DFT results

r2SCAN predicts that Mg2InSn2 [No. 65] has a real part of the dielectric function at 633 nm of -17 and an imaginary part of the dielectric function at 633 nm of 14. r2SCAN gives La2Pt4CuZn3 [No. 115] a real part of the dielectric function at 633 nm of -5.1 and an imaginary part of the dielectric function at 633 nm of 15. r2SCAN predicts that Y3Cu9Zn2 [No. 71] has a real part of the dielectric function at 633 nm of -11 and an imaginary part of the dielectric function at 633 nm of 13. r2SCAN predicts that CuAu6Ge [No. 139] has a real part of the dielectric function at 633 nm of -12 and an imaginary part of the dielectric function at 633 nm of 13. r2SCAN gives ZnIn6Bi [C2/m] a real part of the dielectric function at 633 nm of -36 and an imaginary part of the dielectric function at 633 nm of 26. r2SCAN gives Sc4AuGaO [Cmcm] a real part of the dielectric function at 633 nm of -1.1 and an imaginary part of the dielectric function at 633 nm of 20. r2SCAN gives RuRhAlSi [No. 216] a real part of the dielectric function at 633 nm of 4.7 and an imaginary part of the dielectric function at 633 nm of 15. r2SCAN gives Ba2Au3InGe4 [No. 115] a real part of the dielectric function at 633 nm of 1.2 and an imaginary part of the dielectric function at 633 nm of 19. r2SCAN predicts that Ca3YS4 [No. 65] has a real part of the dielectric function at 633 nm of 1.7 and an imaginary part of the dielectric function at 633 nm of 0.50. r2SCAN predicts that Mg7Ni2In2 [No. 71] has a real part of the dielectric function at 633 nm of -6.5 and an imaginary part of the dielectric function at 633 nm of 31. r2SCAN gives Pd4As [No. 114] a real part of the dielectric function at 633 nm of -6.4 and an imaginary part of the dielectric function at 633 nm of 18. r2SCAN predicts that Sr2CaCu2 [P4/mbm] has a real part of the dielectric function at 633 nm of -8.1 and an imaginary part of the dielectric function at 633 nm of 7.5. r2SCAN+rVV10 predicts that La4SiSbS2 [No. 10] has a real part of the dielectric function at 633 nm of 5.5 and an imaginary part of the dielectric function at 633 nm of 6.4. r2SCAN predicts that AgAuZnAl [No. 216] has a real part of the dielectric function at 633 nm of -10 and an imaginary part of the dielectric function at 633 nm of 26. r2SCAN gives Ba2Au3Al4Ge [No. 115] a real part of the dielectric function at 633 nm of -4.7 and an imaginary part of the dielectric function at 633 nm of 17. r2SCAN gives Mg3Rh2Au [No. 65] a real part of the dielectric function at 633 nm of -8.0 and an imaginary part of the dielectric function at 633 nm of 17. r2SCAN predicts that Hf2Pd3 [No. 63] has a real part of the dielectric function at 633 nm of 2.5 and an imaginary part of the dielectric function at 633 nm of 8.5. r2SCAN predicts that Sc2MgCoC [No. 123] has a real part of the dielectric function at 633 nm of 2.4 and an imaginary part of the dielectric function at 633 nm of 16. r2SCAN predicts that ZnIn2Ga6 [P2/m] has a real part of the dielectric function at 633 nm of -41 and an imaginary part of the dielectric function at 633 nm of 28. r2SCAN predicts that La2Pd3CuAs4 [No. 115] has a real part of the dielectric function at 633 nm of 5.4 and an imaginary part of the dielectric function at 633 nm of 13. r2SCAN predicts that Rh2PtIn3 [No. 164] has a real part of the dielectric function at 633 nm of -1.3 and an imaginary part of the dielectric function at 633 nm of 12. r2SCAN predicts that Y2Ir12P7 [No. 147] has a real part of the dielectric function at 633 nm of 12 and an imaginary part of the dielectric function at 633 nm of 15. r2SCAN predicts that NdAg2Ge2 [No. 139] has a real part of the dielectric function at 633 nm of -0.46 and an imaginary part of the dielectric function at 633 nm of 14. r2SCAN gives Sr2Au3Zn [No. 69] a real part of the dielectric function at 633 nm of -6.3 and an imaginary part of the dielectric function at 633 nm of 13. r2SCAN predicts that BaCa2Zn [No. 99] has a real part of the dielectric function at 633 nm of -8.6 and an imaginary part of the dielectric function at 633 nm of 8.0. r2SCAN gives PtRhO4 [No. 10] a real part of the dielectric function at 633 nm of 6.8 and an imaginary part of the dielectric function at 633 nm of 5.1. r2SCAN gives ordered Ta2.5Nb0.5Mo2 [No. 123] a real part of the dielectric function at 633 nm of -3.1 and an imaginary part of the dielectric function at 633 nm of 17. r2SCAN gives ordered Hf0.25Ti0.75As [No. 156] a real part of the dielectric function at 633 nm of 2.1 and an imaginary part of the dielectric function at 633 nm of 16. r2SCAN predicts that Mg4NiGa [I4/mcm] has a real part of the dielectric function at 633 nm of -13 and an imaginary part of the dielectric function at 633 nm of 16. r2SCAN+rVV10 gives PdAuBi6 [No. 148] a real part of the dielectric function at 633 nm of -19 and an imaginary part of the dielectric function at 633 nm of 24. r2SCAN predicts that Ca2LaAu2 [Pmmn] has a real part of the dielectric function at 633 nm of -10 and an imaginary part of the dielectric function at 633 nm of 14. r2SCAN predicts that TiNbAlC [No. 187] has a real part of the dielectric function at 633 nm of 4.2 and an imaginary part of the dielectric function at 633 nm of 16.